Simulation summary

Formula; Symmetry; System; Theory; Remark; Result
PbZnTe2; R3m; -; r2SCAN+D3(BJ); -; calculated band gap 0.95 eV
LaAg5Te4; C2/m, no. 12; -; PET-OMAD-S (machine-learned potential); -; V/N 26.9 Å^3/atom
BaCu2S2; I4/mmm, no. 139; -; r2SCAN+SOC; The undoped crystal's own electrons and holes change the coefficient by 10 μV/K or more up to 10¹⁸ per cm³ at 600 K and up to 10¹⁹ at 900 K, and the second set's often at heavier doping and lower temperature too. Those values, of which some even have their sign reversed, hang on the gap, and on giving electrons and holes the same relaxation time. r2SCAN usually makes a gap too narrow. HSE06 gives these bands a gap of 1.45 eV; "S_undoped(600 K) -436 uV/K; S_undoped(900 K) -292 uV/K"
C4H8N10S8; P-1, no. 2; -; r2SCAN+D4; -; V/N 13.5 Å^3/atom
Ir2ZnAl; P4/mmm, no. 123; -; r2SCAN; doubtful; Fermi-surface average of vF 10.75 10⁵ m/s
ilmenite-type ZnGeO3; R-3, no. 148; -; HSE06; -; "calculated minimum direct energy gap 4.36 eV; calculated band gap in the presence of spin-orbit coupling 4.17 eV"
La2InGaO6; P2_1/c, no. 14; -; r2SCAN; -; "high-frequency dielectric constant 4.55; lattice contribution to the permittivity ε_latt 19.6; refractive index 2.13; birefringence magnitude 0.030; below-bandgap Fresnel reflectance 0.131; αe 16.8 Å³ per formula unit"
Ba3Sc2TaO9; P-3m1, no. 164; -; r2SCAN; -; "plasma energy 1.28 eV; Fermi-surface rms average of vF 1.76 ×10⁵ m/s; ρ0λ product 55.8 ×10⁻¹⁶ Ω m²; plasma frequency along the direction where it is lowest 0.67 eV; largest intraband plasma frequency 1.49 eV; resistivity × MFP along the best axis 41.2 ×10⁻¹⁶ Ω m²"
Lu2CH2; P-3m1, no. 164; -; r2SCAN; -; "visible light transmittance of a 10 nm film 42 %; hyperbolic spectral bandwidth Δ(ħω) 0.00 eV; mean interband ε″ (800–2500 nm) 3.1"
La2PtSn2; C2/m, no. 12; -; r2SCAN; -; Fermi-level density of states g(EF) in the presence of SOC 0.61 per eV per atom
C6N4; P2_1/c, no. 14; -; HSE06+D3(BJ); -; frequency of the lowest Γ-point optical mode (negative values denote imaginary frequencies) 32.55 cm-1
RhPt2Ga8; C2/m, no. 12; -; r2SCAN; -; "ε′(633 nm) -1.8; imaginary part of the dielectric constant at a wavelength of 633 nm 22"
ordered Sn0.5Si0.5O2; Pmmm, no. 47; -; PBEsol; -; frequency of the lowest Γ-point optical mode (negative values denote imaginary frequencies) -207.2 cm-1
LuCo5; P6/mmm, no. 191; -; PET-OMat-S (machine-learned potential); -; bulk elastic modulus 129 GPa
Rb2La2CeO6; C2/m, no. 12; -; r2SCAN; -; "convex hull distance ΔE_hull 40 meV per atom; crystal binding energy relative to isolated atoms 5.79 eV atom⁻¹; mass density 4.92 g/cc"
Cu4ScSe4; I-42m, no. 121; -; r2SCAN; -; "absorptive part of the interband relative permittivity at 3 eV 7.9; absorptive part of the interband relative permittivity at 5 eV 5.7"
hexagonal GeSb2Te4; -; temperature: 600, bands: hse06, carriers: holes, doping: 19; AMSET without the carriers' screening of phonons (r2SCAN's bands fitted to HSE06's, with spin-orbit coupling); -; "relative contribution of polar optical phonons to hole scattering in the pure crystal at 600 K 88 %; 1/τ_POP (holes, pure crystal, 600 K) 60.9 per ps; AMSET electrical conductivity at 600 K for a hole concentration of 10¹⁹ cm⁻³ 201 S/cm; Seebeck coefficient calculated with AMSET at 600 K and a hole concentration of 10¹⁹ cm⁻³ 263 uV/K"
ordered IrGe0.5Si0.5; P2_1/m, no. 11; -; r2SCAN; -; "principal component of the electric field gradient at the germanium site -8.25 ×10²¹ V/m²; electric field gradient asymmetry η at the germanium nucleus 0.13; magnitude of e²qQ/h at the Ge site 39.1 MHz; maximum germanium nuclear quadrupole resonance (NQR) frequency 6.50 MHz; principal component of the electric field gradient at the silicon site -3.02 ×10²¹ V/m²"
Nb3Fe8Ir; R3m, no. 160; -; r2SCAN; -; net spin moment 1.50 μB per atom
ZrTiSnS6; P3m1, no. 156; -; HSE06; -; calculated direct gap Eg,dir 1.456 eV
cubic LiI(100)/cubic LaN(100) heterostructure; -; -; r2SCAN+rVV10 with HSE06 band edges; -; "valence band offset (LiI relative to LaN) -2.47 eV; conduction band offset (LiI relative to LaN) 1.85 eV"
C12H18Dy2N2NiO20; P-1; -; r2SCAN+U+rVV10; -; "total magnetic moment without the 4f contribution 2 μB per formula unit; magnetization excluding 4f moments 0.041 T"
ordered In0.5Al0.5Se; I4/mcm, no. 140; -; r2SCAN+SOC; The undoped crystal's own electrons and holes change the coefficient by 10 μV/K or more up to 10²¹ per cm³ at 300 K, up to 10²¹ at 600 K and up to 10²¹ at 900 K, and the second set's often at heavier doping and lower temperature too. Those values, of which some even have their sign reversed, hang on the overlap, and on giving electrons and holes the same relaxation time. r2SCAN can close a real gap. HSE06 gives these bands no gap; "σaa/τ at zero doping and T = 300 K 21 ×10¹⁸ per Ω m s; σaa/τ at zero doping and T = 600 K 21 ×10¹⁸ per Ω m s; σaa/τ at zero doping and T = 900 K 23 ×10¹⁸ per Ω m s; c-axis electrical conductivity per relaxation time σ/τ of the undoped material at room temperature 100 ×10¹⁸ per Ω m s; c-axis electrical conductivity per relaxation time σ/τ of the undoped material at 600 K 110 ×10¹⁸ per Ω m s; c-axis electrical conductivity per relaxation time σ/τ of the undoped material at 900 K 110 ×10¹⁸ per Ω m s"
Ga2GeO5; Cmcm, no. 63; antimony-for-germanium substitution; HSE06; -; "(+1/-1) transition level above the valence band 4.36 eV; (+1/-1) transition level below the conduction band 0.18 eV"